Co2V2Se3S3 [Pm, monoclinic], 1/1 superlattice | PBEsol+DMFT | maximum long-time d-shell magnetic moment in the paramagnetic phase 0.660 Bohr magnetons | maximum short-time (τ = 0) d-shell moment 1.955 Bohr magnetons | quasiparticle mass renormalization 1.538
Cs2Zn2PuTe4 [C2/m] | r2SCAN+rVV10 | Pu-projected spin moment magnitude from a calculation with spin-orbit coupling 5.14 Bohr magnetons | net spin moment with SOC 5.52 μB per formula unit
Cu3Se2S [Cmcm, orthorhombic] | DFT (r2SCAN) | volume 18.5 Å^3/atom
Sr4ZrN4 [P-1, triclinic], n-type conduction | HSE06+SOC | 900 K Seebeck coefficient when doped to 1e+18 carriers per cubic centimeter -517 μV/K | 900 K Seebeck coefficient when doped to 1e+19 carriers per cubic centimeter -321 μV/K | 900 K Seebeck coefficient when doped to 1e+20 carriers per cubic centimeter -144 μV/K
Ni9ZnSi2 [P4/mmm, tetragonal] | DFT (r2SCAN) | mean Ni Bader volume 10.6 Å^3 | mean Zn Bader volume 10.4 Å^3 | mean Si Bader volume 10.7 Å^3
Be2SnGeAs4 [I-4, tetragonal] | mBEEF | volume 20.9 Å^3/atom
PdAu2Sn3 [R-3c, rhombohedral] | DFT (r2SCAN) | interband contribution to ε2 at 3 eV 7.8 | interband contribution to ε2 at 5 eV 4.3
CoNi3Cu2 [P3m1, trigonal], +2.4% [11-20] uniaxial strain | DFT (PBEsol) | mean transverse normal strain -0.721 %
Pt2ZrGa [Fm-3m, cubic] | DFT (r2SCAN) | gallium 4p occupation number per atom 2.4 | gallium 4p band centre (filled states only, Fermi level at zero) -4.14 eV
Mg3AuAl3Ge2 [P-62m, hexagonal] | DFT (r2SCAN) | B0 83 GPa
NaFeS3 [R-3, rhombohedral] | hybrid DFT (HSE06) | enthalpy of formation -0.17 eV per atom
Ca2Cu [C2/m] | DFT (r2SCAN) | free-carrier plasma frequency 3.70 eV | RMS Fermi velocity 4.58 ×10⁵ m/s | product of resistivity and mean free path 18.7 ×10⁻¹⁶ Ω m² | min. plasma freq. 3.11 eV | largest principal value of ωp 4.53 eV | ρ × λ (best axis) 13.5 ×10⁻¹⁶ Ω m²
Pd3S2 [R32] | TM | computed band gap 0.00 eV
dorallcharite (TlFe3(SO4)2(OH)6) | r2SCAN+U | Tl c-axis RMS displacement at 298 K 0.098 Å | rms thermal displacement of Tl atoms normal to the c axis at 298 K 0.131 Å | Fe c-axis RMS displacement at 298 K 0.095 Å | rms thermal displacement of Fe atoms normal to the c axis at 298 K 0.077 Å | H c-axis RMS displacement at 298 K 0.183 Å | rms thermal displacement of H atoms normal to the c axis at 298 K 0.147 Å
Ag4S2F3 [C2/c, monoclinic] | DFT (r2SCAN) | Ag-4d N(EF) per eV per Ag atom 0.21 | S-3p N(EF) per eV per S atom 0.59 | F-2p N(EF) per eV per F atom 0.060
PbReO4I [Pmn21, orthorhombic] | DFT (r2SCAN) | average partial charge on lead by Bader partitioning 1.37 e | average partial charge on rhenium by Bader partitioning 2.95 e | average partial charge on oxygen by Bader partitioning -0.95 e | average partial charge on iodine by Bader partitioning -0.52 e
Y3Mg9Pd2 [Immm, orthorhombic] | DFT (r2SCAN) | bare Drude plasma energy 3.49 eV | unscreened plasma energy (minimum over polarisation directions) 3.35 eV | lowest plasmon energy ħω_pl 11.46 eV | −Re(ε)/Im(ε) at a wavelength of 633 nm 0.88 | solar absorptance αs (opaque) 32 % | daylight transmission at 10 nm thickness 39 %
pyrochlore Sc2Si2O7 [Fd-3m], Sc on Si's site | r2SCAN with HSE06 band edges (remark: further charges may be stable) | acceptor level (0/-) above Ev 1.21 eV | acceptor level (0/-) below Ec 4.47 eV
MgIn2S4 (magnesium indium sulfide) [R-3m, rhombohedral] | the study of doping limits (r2SCAN+rVV10, against HSE06's band edges) | upper limit of the Fermi level under n-type doping, measured down from the CBM -0.114 eV | p-type dopability limit above the valence band edge 1.35 eV
SrPt2Si [P6222, hexagonal] | DFT (r2SCAN) | resistivity–mean free path product along the worst axis 28.3 ×10⁻¹⁶ Ω m²
amorphous B64P14Mg13Si9 oxide | r2SCAN with HSE06's shift (remark: a learned potential made the glass) | computed optical band gap Eg from the Tauc plot 7.53 eV | n(633 nm) 1.499
LaPt2Cu [R-3m] | DFT (r2SCAN) | density of states at the Fermi level with spin-orbit coupling 0.44 per eV per atom | cohesive energy including spin-orbit coupling 5.27 eV per atom
RbMnHP3O10 [C2, monoclinic] | r2SCAN+U | hole effective mass at 23° from the c* axis 2.8 m_0 | hole effective mass along the b axis 5.6 m_0 | hole mass mh at 6 degrees from [10−1] 8.0 m_0
LuZn2 [Imma] | DFT (r2SCAN) | interband contribution to ε2 at 0.5 eV 51 | interband contribution to ε2 at 0.75 eV 68 | interband contribution to ε2 at 1 eV 48 | interband contribution to ε2 at 1.25 eV 26 | interband contribution to ε2 at 1.5 eV 18 | interband contribution to ε2 at 2 eV 12